Simulation summary

formula	space group	theory	electrons per atom (filled shells, Ga 4s)	band centre from the Fermi level (filled shells, Ga 4s) [eV]	electrons per atom (filled shells, Ga 4p)	band centre from the Fermi level (filled shells, Ga 4p) [eV]	electrons per atom (filled shells, Sn 5s)	band centre from the Fermi level (filled shells, Sn 5s) [eV]
SnGaRh2La	P4/nmm, no. 129	DFT (r2SCAN)	1.1	-6.74	1.9	-3.01	1.3	-8.07